InGaAlSb3 (space group P3m1) | SevenNet-0 (machine-learned potential) | conventional cell volume 193.2 Å³ | number of formula units Z 1